Compound	Symmetry	Functional	Result
Ti<sub>3</sub>O	No. 193	PBEsol	theoretical density 4.92 g/cm^3; density of states at the Fermi level 0.60 per eV per atom
orthorhombic Cu1 K2 Se4 Ta1	Fddd	r²SCAN+rVV10	theoretical density 4.66 g/cm^3; ΔE vs. competing phases -9 meV per atom; cohesion energy 4.23 eV/atom